Simulation summary

formula & space group & method & result \\
\hline
Ca2Ir2GaAl & C2/c & PBEsol & cell volume 477.0 Å³; number of atoms in the cell 24 \\
RbB4CN3 & Pmma & r²SCAN & cell volume (Z = 2) 256.5 Å³ \\
CrSiSe3 & R-3 & r²SCAN+rVV10 & cell volume (hexagonal axes, Z = 6) 661.8 Å³; volume per atom 22.06 Å³ \\
cubic KCdF3 & - & PBE & cell volume 89.04 Å³; number of atoms in the cell 5 \\